DFT results

[self-consistent phonons (a learned potential corrected by r²SCAN+rVV10, on DFT's structure as the potential relaxed it when warm)] monoclinic SiSeS (No. 12), temperature: 300: minimum static SCPH frequency in the supercell at 300 K with a machine-learned potential corrected to r2SCAN = 8 cm-1, SCPH static frequency of the lowest cell-doubling phonon at 300 K with an r2SCAN-corrected MLIP = 8 cm-1, lowest static optical phonon frequency at Γ (SCPH, r²SCAN-corrected potential, 300 K) = 54 cm-1, degree of anharmonicity at 300 K (SCPH, machine-learned potential corrected to r2SCAN+rVV10) = 0.216, vibrational contribution to the free energy at 300 K by SCPH with an interatomic potential corrected to the r2SCAN level = -0.9 meV atom⁻¹, SCPH vibrational entropy S_vib at 300 K (r2SCAN-corrected potential) = 89.1 J/(mol K)
[self-consistent phonons (a learned potential corrected by r²SCAN, on DFT's structure as the potential relaxed it when warm)] trigonal Cs₂RbH₃ (No. 164), temperature: 300: minimum static SCPH frequency in the supercell at 300 K with a machine-learned potential corrected to r2SCAN = 16 cm-1, SCPH static frequency of the lowest cell-doubling phonon at 300 K with an r2SCAN-corrected MLIP = 17 cm-1, lowest static optical phonon frequency at Γ (SCPH, r²SCAN-corrected potential, 300 K) = 61 cm-1, lattice anharmonicity σ for thermal plus zero-point displacements at 300 K by SCPH with an r2SCAN-corrected machine-learning force field = 0.39, vibrational contribution to the free energy at 300 K by SCPH with an interatomic potential corrected to the r2SCAN level = -10.9 meV atom⁻¹, SCPH vibrational entropy S_vib at 300 K (r2SCAN-corrected potential) = 204.6 J/(mol K)